First-principles data

| compound | space group | method | result |
|---|---|---|---|
| triclinic Ag2 Be2 S5 Sn1 | P1, no. 1 | r²SCAN+rVV10 | total magnetic moment 0.00 μB per formula unit |
| YScMnNiIr | P21/m | r²SCAN | magnetic moment 0.00 μB per formula unit |
| La2SnO | I-42d | r²SCAN | magnetic moment 0.00 μB per formula unit |
| tetragonal Co3 Fe4 Ni1 Si16 | P4/mmm, no. 123 | r²SCAN | total magnetic moment 0.00 μB/formula unit |